OFR2 predicts that Fe$_3$Al$_2$ in No. 43 has a net moment per formula unit of 6.42 μB.